First-principles data

compound & space group & method & result \\
\hline
NaLi3Sr2O4 & Cm & DFT (PBEsol) & volumetric mass density 3.679 g/cm^3; mean nearest-neighbour distance 2.101 Å; lattice constant a 12.94 Å; lattice parameter b 3.501 Å; cell length c 6.321 Å; conventional-cell β 116.8 degrees \\
MgPaPuO6 & #163 & r²SCAN+U & Pa 6d electron count per atom (filled states) 1.5; protactinium 6d band centre (filled states only, valence band top at zero) -3.25 eV; Pa 5f electron count per atom (filled states) 1.4; protactinium 5f band centre (filled states only, valence band top at zero) -2.01 eV; Pu 6d electron count per atom (filled states) 1.5; plutonium 6d band centre (filled states only, valence band top at zero) -3.39 eV \\